O3-NaCoO2 (R-3m) | the Bethe-Salpeter equation (on r2SCAN's bands) | Bethe-Salpeter binding energy E$_{b}$ of the first singlet exciton 1.406 eV | energy of the first bright exciton relative to the lowest singlet exciton 845 meV | offset above S$_{1}$ of the lowest singlet exciton that is not optically dark 845 meV | total oscillator strength per unit volume of the lowest-energy bright exciton 0.15 per nm³ | oscillator strength of the first bright exciton along its strongest polarization direction 0.4 per nm³ | energy of the lowest singlet exciton relative to the lowest triplet 668.1 meV
Rb$_{2}$KCu$_{3}$P$_{2}$ (#166) | the Bethe-Salpeter equation (on r2SCAN's bands) | Bethe-Salpeter binding energy E$_{b}$ of the first singlet exciton 0.168 eV | offset above S$_{1}$ of the lowest singlet exciton that is not optically dark 93 meV | energy of the lowest singlet exciton relative to the lowest triplet 22.2 meV